Simulation summary

1. NbMnLaBaO6 in P1: r2SCAN+U vibrational contribution to the free energy at 50 K 54 meV per atom, vibrational contribution to the free energy at 100 K 52 meV per atom, vibrational contribution to the free energy at 200 K 40 meV per atom, vibrational contribution to the free energy at 298 K 19 meV per atom, vibrational contribution to the free energy at 600 K -83 meV per atom, vibrational contribution to the free energy at 1000 K -275 meV per atom
2. 4H-Au in P63/mmc: r2SCAN plasma frequency 9.0 eV, root-mean-square Fermi velocity 1.41 ×10⁶ m/s, spin-summed Fermi-level DOS 0.27 per eV per atom, Eliashberg coupling constant λ 0.23, electron–phonon transport coupling constant λtr 0.22, phonon energy at which the cumulative transport electron-phonon coupling reaches half its total 8.5 meV; vs expt.: Au (Fm-3m): plasma energy = 9 eV, electron–phonon coupling constant = 0.13 (femtosecond pump-probe reflectivity)
3. AlIn3P4 in P-43m: r2SCAN (remark: signs depend on the cell's orientation) piezoelectric charge constant (d14) 0.3 pC/N
4. Al5P2As2Sb in Cm: HSE06 unit-cell edge length a 13.34 angstrom, lattice constant b 4.025 angstrom, lattice parameter c 9.861 angstrom, volumetric mass density 3.377 g/cc, mean nearest-neighbor separation 2.426 angstrom, β angle of the conventional unit cell 119.5 degrees
5. Bi2Ba2O2S3 in C2/m: PBEsol elastic-constant Debye temperature TD 229.6 K
6. NiP2S6 in C2, at 300 kelvin: r2SCAN+rVV10 median speed of the phonons responsible for heat conduction along the easiest heat-flow direction 2.9 km/s, median τ of heat-carrying phonons along the κ_max direction 18 ps
7. Ti5PtBa6O18 in P3m1: r2SCAN (remark: without LO-TO splitting) highest optical phonon frequency at Γ 789 1/cm
8. Sn2CuPtLa in I-4m2: r2SCAN magnitude of e²qQ/h at the Cu site 4.16 MHz, highest-frequency Cu NQR line 2.08 MHz, Sn-site Vzz 10.5 ×10²¹ V/m², ηQ(Sn) 0.49
9. C6H5O3PSn in Cc, holes: HSE06 + SOC (remark: The holes are so heavy that they may hop rather than move in bands, which the calculation assumes) S (600 K, doping 1e+18 cm⁻³) 782 μV/K, S (600 K, doping 1e+19 cm⁻³) 584 μV/K, S (600 K, doping 1e+20 cm⁻³) 386 μV/K, S (600 K, doping 1e+21 cm⁻³) 188 μV/K
10. C8H10N2O3 in Cc: r2SCAN+rVV10 C46 1.8 GPa
11. Sr4Bi2O in P21/m: r2SCAN+rVV10 energy above the ground-state hull 85 meV per atom, cohesive energy per atom 3.90 eV atom⁻¹, volumetric mass density 5.49 g/cc, formation energy E_f calculated with spin–orbit coupling (SOC) -1.639 eV atom⁻¹
12. Al2Mg2Te2S3 in P-3m1, at 300 kelvin: r2SCAN+rVV10 cubic-to-harmonic force ratio in percent at classical thermal displacements 19, four-phonon scattering as a percentage of all scattering of heat-carrying phonons 9, coherence contribution to lattice thermal conductivity in percent 5
13. Bi2Sb2Se3Te3 in R3m, R3m ordered phase, 20% dissimilar pairs: rev-vdW-DF2 volume 30.7 Å^3/atom
14. NiRuS4 in P21/c: r2SCAN net magnetization 0.00 μ_B/atom
15. NpNa2GeTe4 in P2/m: r2SCAN+rVV10 Ge-site Vzz 2.35 ×10²¹ V/m², ηQ(Ge) 0.31, magnitude of e²qQ/h at the Ge site 11.1 MHz, highest-frequency Ge NQR line 1.84 MHz
16. Cs4H5Se3O16As in P2_1: r2SCAN C11 23.7 GPa, C12 14.0 GPa, C13 15.3 GPa, C22 28.2 GPa, C23 13.7 GPa, C33 29.7 GPa
17. AlW4GeC2 in P-6m2: PBEsol ΔEf 0.04 eV atom⁻¹
18. Pb3Ca2O8 in C2/m: r2SCAN (remark: doubtful) directional harmonic mean hole mass ⟨1/mh*⟩⁻¹ 3.813 m₀
19. Zr5Zn3 in I4/mcm: r2SCAN Js 0.23 T, spin polarisation at the Fermi level -11 %
20. AgPd3Ca2Ge4 in P-4m2: r2SCAN bulk modulus K 94 GPa
21. SrRhPtGe2 in P4/nmm: r2SCAN Rh 4d electron count per atom (filled states) 8.4, barycentre of the filled part of the Rh 4d band referenced to the Fermi energy -2.78 eV, Pt 5d electron count per atom (filled states) 9.1, barycentre of the filled part of the Pt 5d band referenced to the Fermi energy -3.87 eV, Ge 4s electron count per atom (filled states) 1.5, barycentre of the filled part of the Ge 4s band referenced to the Fermi energy -9.01 eV
22. Ga4Sc4La5 in I4/m: r2SCAN Sc-site Vzz 2.07 ×10²¹ V/m², ηQ(Sc) 0.42, magnitude of e²qQ/h at the Sc site 11.0 MHz, highest-frequency Sc NQR line 2.32 MHz, Ga-site Vzz 3.58 ×10²¹ V/m², ηQ(Ga) 0.15
23. thortveitite-type Sc2Si2O7, vacant Sc site: r2SCAN with HSE06 band edges E(-3/-2) - E_VBM 2.74 eV, E_CBM - E(-3/-2) 3.65 eV
24. alpha-Ta2C in P-3m1: r2SCAN mean atoms-in-molecules (AIM) basin volume for Ta 15.2 Å3, mean atoms-in-molecules (AIM) basin volume for C 11.1 Å3